Simulation summary

According to r2SCAN, monoclinic Sn₂ZnV₂ [C2/m] has a volume of 20.5 Å³ per atom. According to r2SCAN, tetragonal Li₈GeO₃N₂ [I4̄m2] has a bulk modulus of 102 GPa.